DFT results

When Y3ScO6 (R-3) is calculated with r²SCAN, the compression modulus is 156 GPa.